Computed values

When ilmenite MnIrO3 is calculated with mBEEF (remark: not the ground state; doubtful: it includes the strain energy of another functional's geometry), the heat of formation is -1.2 eV/atom.
We ran HSE06 on Na2Cu2US4 (#12) and found that its calculated Eg (direct) is 2.05 eV.
When Zr4IrPd3 (#6) is calculated with r²SCAN, the Fermi-level DOS including spin-orbit effects is 0.70 per eV per atom.
We ran r²SCAN on HfTa4W5 (#123) and found that its density of states within about 0.2 eV of the Fermi energy is 0.885 states/eV per atom.